Calculated properties

Crystal, Space group, Case, Method, Remark, Defect formation energy at mid-gap [eV]
Sr2AlNbO6, Fm-3m, "substitutional Li on the Sr site (Li_Sr), under the most favorable growth conditions for the defect", r²SCAN with HSE06 band edges, -, 0.70
fibrous red phosphorus (P), -, "Si at a substitutional site (Si_P), Wyckoff 2i, x = 0.08, y = 0.42, z = 0.07, growth conditions giving the defect its lowest formation energy", r²SCAN+rVV10 with HSE06 band edges, -, 1.25
double perovskite Sr2MgMoO6, I4/m, "antisite Mg on the Mo sublattice (Mg_Mo), under the most favorable growth conditions for the defect", r²SCAN with HSE06 band edges, further charges may be stable, 4.50
BaHf2O5, C2/m, "substitutional Cl on the O site (Cl_O), Wyckoff 4i, x = 0.3, y = 0, z = 0.62, growth conditions giving the defect its lowest formation energy", r²SCAN with HSE06 band edges, further charges may be stable, -0.60
HgCd2Se2S, Cmc21, "F on Se's site, in the growth that favours it most", r²SCAN+rVV10 with HSE06 band edges, further charges may be stable, 0.71
YPS, Pnma, "substitutional N on the S site (N_S), 4c site (0.01, 0.25, 0.32), most favorable growth conditions for this defect", r²SCAN with HSE06 band edges, further charges may be stable, 2.36
RbCdCl3, Pnma, "substitutional Y on the Cd site (Y_Cd), under the most favorable growth conditions for the defect", r²SCAN+rVV10 with HSE06 band edges, -, -0.43
MgGa2O4, P4122, "interstitial H, in the growth that favours it most", r²SCAN with HSE06 band edges, -, 0.80